DFT results

* BaSrCuGe in R3m, rhombohedral: r2SCAN electrical resistivity at 300 K 59 micro-ohm cm
* VB in Pnma, orthorhombic: PBEsol electrical resistivity at 300 K 11 micro-ohm cm [measured: VB (Cmcm): resistivity 35 μΩ cm (approximate)]
* Ta<sub>4</sub>NbVN<sub>6</sub> in P-6, hexagonal: r2SCAN (remark: doubtful) electrical resistivity at 300 K 28 micro-ohm cm
* TiTaNbC<sub>3</sub> in P4mm, tetragonal: PBEsol electrical resistivity at 300 K 19 micro-ohm cm
* Pd<sub>2</sub>In in R3m, rhombohedral: PBEsol electrical resistivity at 300 K 9 micro-ohm cm
* LaYPdZn in Amm2, orthorhombic: PBEsol electrical resistivity at 300 K 82 micro-ohm cm
* Nb<sub>3</sub>In in Cmcm, orthorhombic: PBEsol electrical resistivity at 300 K 48 micro-ohm cm
* NiIrSi in F-43m, cubic: PBEsol electrical resistivity at 300 K 4 micro-ohm cm
* MgRh<sub>2</sub>B<sub>2</sub> in I4/mmm, tetragonal: PBEsol electrical resistivity at 300 K 15 micro-ohm cm
* HoNi4As2 in P42/mnm, #136: r2SCAN electrical resistivity at 300 K 39 micro-ohm cm
* Hf<sub>4</sub>AlC<sub>2</sub>S in P-6m2, hexagonal: PBEsol+SOC electrical resistivity at 300 K 21 micro-ohm cm
* W<sub>3</sub>Mo in I4/mmm, tetragonal: r2SCAN electrical resistivity at 300 K 6 micro-ohm cm
* ZrCuIn in P6<sub>3</sub>/mmc, hexagonal: PBEsol (remark: doubtful) electrical resistivity at 300 K 33 micro-ohm cm
* NbV<sub>2</sub>MoB<sub>4</sub> in Amm2, orthorhombic: PBEsol electrical resistivity at 300 K 12 micro-ohm cm